First-principles data

DFT-r2SCAN run on Ge3Si4 (space group I-4m2) finished: lattice constant a = 3.914 Å, lattice constant c = 38.70 Å
r2SCAN+U run on K2Co3(SO4)3(OH)2·2H2O (space group Cmc21) finished: mean Bader basin volume (K) = 20.0 Å³, mean Bader basin volume (Co) = 9.5 Å³, mean Bader basin volume (H) = 1.9 Å³, mean Bader basin volume (S) = 3.4 Å³, mean Bader basin volume (O) = 14.9 Å³
r2SCAN+rVV10 with HSE06 band edges run on Sb2S3(100)/ScF3(100) finished: valence offset (film less substrate) = 5.17 eV, conduction offset (film less substrate) = -1.84 eV
r2SCAN with HSE06 band edges run on alpha-FeP4 (space group P21/c), O substitutional on P, site 4e at 0.35 0.11 0.15, in the growth that favours it most finished: formation energy with Fermi level at valence band top (charge +1) = 1.16 eV, formation energy with Fermi level at valence band top (charge 0) = 2.26 eV, formation energy with Fermi level at valence band top (charge -1) = 3.91 eV
DFT-HSE06 run on TiSnO3 (space group I4/m), vacant O site, site 8h at 0.05 0.76 0 (remark: further charges may be stable; By its imaginary polar vibration the perfect crystal would distort at 0 K, and these numbers are for the undistorted form) finished: transition level above valence band (+2/+1) = 1.60 eV, transition level below conduction band (+2/+1) = 0.55 eV, transition level above valence band (+1/0) = 2.07 eV, transition level below conduction band (+1/0) = 0.08 eV
r2SCAN+rVV10 with HSE06 band edges run on AgCuCdSnSe4 (space group I-4), N substitutional on Se, in the growth that favours it most finished: formation energy with Fermi level at valence band top (charge 0) = 3.75 eV, formation energy with Fermi level at valence band top (charge -1) = 3.78 eV
r2SCAN+rVV10 run on 1L MoSi2N4/Ti(11-20) interface finished: unrelaxed work of separation = 0.731 J/m², spacing = 2.43 Å, work function of the contact = 3.33 eV, change of vacuum level on adding the sheet = 0.0745 eV
r2SCAN+rVV10 run on IrNb9S20 (space group P-1) finished: plasma frequency = 1.77 eV, rms Fermi velocity = 2.68 ×10⁵ m/s, resistivity times mean free path = 46.7 ×10⁻¹⁶ Ω m², lowest plasma frequency = 0.71 eV, highest plasma frequency = 2.65 eV, resistivity times mean free path along best axis = 23.7 ×10⁻¹⁶ Ω m²
DFT-r2SCAN run on Zn3BeS4(100) (space group P-43m), outermost layer half a layer of Zn, subsurface 2 S, from the bulk band edges finished: surface electron affinity = 2.4 eV
DFT-r2SCAN run on Ni2CoSe4 (space group P-1) finished: formation energy = -0.3 eV/atom
r2SCAN+rVV10 run on Rb2PuI6 (space group P-1) finished: energy above hull = 13 meV/atom, cohesive energy = 2.98 eV/atom, density = 4.96 g/cm³, formation energy with spin-orbit coupling = -1.418 eV/atom
r2SCAN + SOC run on CsRb4CuO2Se (space group P4/mmm) finished: valence spin splitting = 0.00 meV, valence spin splitting coefficient α = 0.00 eV Å, conduction spin splitting = 0.00 meV, conduction spin splitting coefficient α = 0.00 eV Å
DFT-HSE06 run on AuAlSe2 (space group Ibam), Al vacancy finished: transition level above valence band (0/-1) = 0.07 eV, transition level below conduction band (0/-1) = 1.97 eV, transition level above valence band (-1/-2) = 0.90 eV, transition level below conduction band (-1/-2) = 1.13 eV, transition level above valence band (-2/-3) = 1.04 eV, transition level below conduction band (-2/-3) = 1.00 eV
DFT-r2SCAN run on SrLuCuSeS2 (space group Cmcm) finished: energy above hull = 19 meV/atom, cohesive energy = 4.92 eV/atom, density = 5.81 g/cm³
DFT-r2SCAN run on Li4OBr2 (space group I4/mmm), +2% biaxial strain in the (110) plane, other dimensions held finished: mean in-plane stress, positive in tension = 1.505 GPa
r2SCAN+rVV10 with HSE06 band edges run on Te(10-10)/Ba2PdF6(100) finished: valence offset (film less substrate) = 2.85 eV, conduction offset (film less substrate) = -0.764 eV
r2SCAN with HSE06 band edges run on CaP2O6 (space group Cc), Ca self-interstitial, in the growth that favours it most (remark: further charges may be stable) finished: formation energy with Fermi level at valence band top (charge +2) = -3.87 eV, formation energy with Fermi level at valence band top (charge +1) = 1.51 eV, formation energy with Fermi level at valence band top (charge 0) = 5.19 eV
DFT-r2SCAN run on MgNi6Zn5 (space group Immm) finished: mean Bader basin volume (Mg) = 4.9 Å³, mean Bader basin volume (Ni) = 13.1 Å³, mean Bader basin volume (Zn) = 11.7 Å³
DSH run on orthorhombic SiS2 (space group Ibam), Fe substitutional on Si, 1 in 16 finished: calculated gap between filled and empty levels = 1.336 eV, net spin moment of the cell = 4 μB, largest spin moment on one atom = 4.047 μB
r2SCAN+rVV10 run on AgGa(SeO4)2 (space group R-3) finished: net magnetic moment = 0.0 μB/atom
DFT-r2SCAN run on Li3TeS3Br (space group R3m) finished: field gradient Vzz (S) = 21.7 ×10²¹ V/m², field gradient's asymmetry (S) = 0.08, quadrupole coupling size (S) = 36.4 MHz, highest NQR line (S) = 18.2 MHz, field gradient Vzz (Br) = -4.45 ×10²¹ V/m², field gradient's asymmetry (Br) = 0.00
DFT-PBEsol run on Na2YSbTe4 (space group P2/m) finished: bulk modulus = 31 GPa
DFT-r2SCAN run on pyrochlore Sc2Si2O7 finished: bulk modulus = 267 GPa
PBEsol + SOC run on NiAs-type NiPo finished: plasma energy = 4.8 eV, root mean square Fermi speed = 0.48 ×10⁶ m/s, states of both spins at Fermi level = 0.73 per eV per atom, electron phonon coupling lambda = 0.43, transport electron phonon coupling = 0.44, phonon energy below which half of the transport coupling lies = 12 meV
DFT-r2SCAN run on Fe4RuIr3 (space group I4/mmm) finished: net magnetic moment = 0.0 μB/atom
DFT-r2SCAN run on MgCd2ZnO4 (space group P3m1) (remark: without LO-TO splitting) finished: highest zone-center phonon frequency = 595 cm-1
r2SCAN+rVV10 run on CaZrO3(100)/SnTe(110) finished: work of separation = 0.58 J/m², shortest distance across = 2.18 Å, interface dipole = -0.94 eV
DFT-r2SCAN run on CaMgCu (space group P-62m) finished: width of hyperbolic range = 0.00 eV, mean interband ε2 from 800 to 2500 nm = 34
HSE06 + SOC run on ReNCl4 (space group I4) finished: undoped carriers of each sign (900 K) = 7.8e+15 per cm³
DFT-HSE06 run on Rb3U2NpS6 (space group C2/m) finished: calculated band gap = 0.3 eV
DFT-HSE06 run on V3Se (space group Pm-3n), on the lattice of Nb3Se finished: calculated band gap = 0.0 eV
DFT-r2SCAN run on BaTiN2 (space group P4/nmm) (remark: without LO-TO splitting) finished: highest zone-center phonon frequency = 798 cm-1